Simulation summary

r²SCAN, without spin-orbit coupling, over all directions predicts that Mg15ZnS16 (space group Cmm2) has an electron effective mass of 0.28 electron masses. Experiment gives TiP2O7 (cubic, Pa-3) a density of 3.106 g/cm³ (x-ray data). r2SCAN meta-GGA gives TiP₂O₇ (space group P6₃/m, No. 176) a density of 2.69 g/cm³, an energy above competing phases of 17 meV/atom and a cohesive energy of 5.79 eV/atom. r²SCAN+U predicts that FeGa₂TeO₈ (space group Cmmm, No. 65) has a states at the Fermi level per eV per atom of its element (Fe 3d) of 0.25, a states at the Fermi level per eV per atom of its element (Ga 4s) of 0.002, a states at the Fermi level per eV per atom of its element (Ga 4p) of 0.008, a states at the Fermi level per eV per atom of its element (Te 5s) of 0.001, a states at the Fermi level per eV per atom of its element (Te 5p) of 0.005 and a states at the Fermi level per eV per atom of its element (O 2p) of 0.24. r2SCAN meta-GGA predicts that Al₂TeSe₂ (space group I4₁md, No. 109) has a refractive indices for light polarised (across c) of 2.361 and a refractive indices for light polarised (along c) of 2.299. r²SCAN+rVV10 with HSE06 band edges predicts that Se on Cd's site in Cd5SeS4 (space group R3m) (site 3a at 0 0 0.8) (remark: further charges may be stable) has an emission width at 300 K (electron capture at charge +1) of 0.43 eV. r²SCAN+rVV10 predicts that Bi₂OSe₂ (space group P4/nmm, No. 129) has a nearest neighbours (Bi–O) of 2.36 Å and a nearest neighbours (Bi–Se) of 2.64 Å. r2SCAN meta-GGA predicts that cristobalite-like BPO₄ has a hole mass (in the ab plane) of 4.4 m_e and a hole mass (along c) of 3.8 m_e. r²SCAN+rVV10 gives CsNbSeS₂ (space group P-1, No. 2) a magnetic moment of 0.00 μB per atom. r2SCAN meta-GGA predicts that Sr2MgUS5 (space group Cmc21) has a formation energy of -2.06 eV per atom. r²SCAN+U gives AgPd₇O₁₂ (space group P2/m, No. 10) a bulk modulus of 180 GPa. HSE06 hybrid DFT gives Sc₃CoRh₂Pt₆ (space group C2/m, No. 12) (-2.4% isotropic strain within the (001) plane) a magnetic moment of 0.27 μB per atom. r²SCAN+rVV10 predicts that Fd-3m Ag2MoO4(110) on P21/m HfS3(001) has a work of separation of 0.45 J/m², a shortest distance across of 2.49 Å and an interface dipole of 0.89 eV. optPBE-vdW gives Ag₃CuIn₃ (space group P6₃/mmc, No. 194) (remark: doubtful) a density of states within about 0.4 eV of the Fermi level of 0.331 states/eV per atom. DFT (PBEsol) predicts that Hg₃MgS₄ (space group Amm2, No. 38) has a shear modulus (Hill average) of 15.96 GPa, a Young's modulus (Hill average) of 43.93 GPa, a Poisson's ratio (Hill average) of 0.377, a longitudinal speed of sound in a polycrystal of 3.567 km/s, a transverse speed of sound in a polycrystal of 1.588 km/s and an elastic Debye temperature of 183.1 K. r2SCAN meta-GGA predicts that Sr₂Cu₂In₃ (space group C2/m, No. 12) has a mean Bader basin volume (Sr) of 21.3 Å³, a mean Bader basin volume (Cu) of 21.3 Å³ and a mean Bader basin volume (In) of 29.5 Å³. r2SCAN meta-GGA gives V2Fe3Co4 (space group C2/m) a nearest neighbours (Co–Co) of 2.45 Å, a nearest neighbours (Fe–Co) of 2.45 Å and a nearest neighbours (V–Fe) of 2.48 Å.